compound  symmetry  theory  result
NaAu2N  No. 123  LDA  unit cell volume 81.12 Å³; number of atoms in the cell 4
HfCuNi3Zn  No. 160  r2SCAN  unit cell volume (hexagonal axes, Z = 3) 228.4 Å³
HfTi2Nb3C6  No. 12  MACE-MPA-0 (machine-learned potential)  unit cell volume (24 atoms) 268.8 Å³
Ca3CSe  No. 164  r2SCAN  unit cell volume 289.9 Å³; number of atoms in the cell 10
AuSeO3  No. 11  SevenNet-0 (machine-learned potential)  unit cell volume (20 atoms) 288.8 Å³
C10H16FeN6O2  Cc  r2SCAN+rVV10  unit cell volume 1295 Å³; number of atoms in the cell 140
pyrite-type CdSe2  -  MACE-MPA-0 (machine-learned potential)  unit cell volume 309.7 Å³; number of formula units Z 4; volume per atom 25.81 Å³
LiSb3O4Br2  No. 38  PBEsol  unit cell volume (20 atoms) 343.0 Å³
Ba2CoRuO6  P63/mmc  r2SCAN  unit cell volume 532.4 Å³; number of atoms in the cell 40; volume per atom 13.31 Å³
YPb2Mn3O8  No. 123  PBE+U  unit cell volume 181.3 Å³; number of atoms in the cell 14
MnCo  No. 129  r2SCAN  unit cell volume 49.20 Å³; number of formula units Z 2; volume per atom 12.30 Å³
TcN  No. 204  r2SCAN  unit cell volume (Z = 24) 531.4 Å³
D022-TiGa3  No. 139  PET-OMat-S (machine-learned potential)  unit cell volume (Z = 2) 127.2 Å³
Rh3Te2  No. 63  r2SCAN  unit cell volume 360.6 Å³; number of atoms in the cell 20
HgP  R-3m  rev-vdW-DF2  unit cell volume (hexagonal axes) 284.0 Å³; number of formula units Z 6
CsSiAsTe  No. 215  r2SCAN  unit cell volume (16 atoms) 824.2 Å³
Zn3In2S6  No. 156  HSE06  unit cell volume 239.5 Å³; number of atoms in the cell 11
RbNa2AgO2  No. 58  PBE0+SOC  unit cell volume 230.0 Å³; number of atoms in the cell 12
GaP  No. 107  r2SCAN  unit cell volume (4 atoms) 71.89 Å³
MgBi2F8  C2/m  r2SCAN  unit cell volume 313.8 Å³; number of formula units Z 2
CsZnAlF6  No. 74  r2SCAN  unit cell volume (Z = 4) 519.1 Å³
Lu6MnTe2  P-62m  r2SCAN  unit cell volume (Z = 1) 228.0 Å³; volume per atom 25.33 Å³
MgAg2I4  I-42m  r2SCAN  unit cell volume (14 atoms) 532.1 Å³; volume per atom 38.00 Å³
LiMgFeF6  No. 113  r2SCAN+U  unit cell volume 195.8 Å³; number of atoms in the cell 18